Fr<sub>2</sub>MnI<sub>2</sub>Cl<sub>4</sub> (space group I4/mmm, #139), (001)-plane biaxial strain: -0.5% / GGA-PBEsol / largest local magnetic moment (spin contribution) 2.903 μ_B / strain-induced change in total energy 0.116 meV atom⁻¹ / mean in-plane stress σ<sub>∥</sub> (positive = tensile) -0.113 GPa